Calculated properties

r²SCAN run on monoclinic selenium (Se) [P2/c] finished: conventional cell volume (6 atoms) = 183.7 Å³
r²SCAN run on trigonal calcium metaborate (CaB₂O₄) [P-3c1] finished: unit cell volume (42 atoms) = 842.1 Å³
SevenNet-l3i5 (machine-learned potential) run on orthorhombic La1 O9 Sb3 [C222₁] finished: cell volume (52 atoms) = 959.4 Å³, volume per atom = 18.45 Å³
r²SCAN run on trigonal Ga2 La1 Pt2 Sc1 [P-3m1] finished: unit cell volume (6 atoms) = 119.7 Å³
MACE-MPA-0 (machine-learned potential) run on cubic Nd1 Pt2 [Fd-3m] finished: conventional cell volume (Z = 8) = 476.0 Å³
PBEsol run on GaAl4P2Sb3 [Imm2] finished: unit-cell volume = 507.5 Å³, number of atoms in the cell = 20
PET-OMat-S (machine-learned potential) run on FeSi-type RuSi [P213] finished: unit-cell volume = 106.1 Å³, number of formula units Z = 4
r²SCAN run on tetragonal Ba1 La2 O5 Pd1 [P4/mbm] finished: volume of the unit cell = 281.7 Å³, number of formula units Z = 2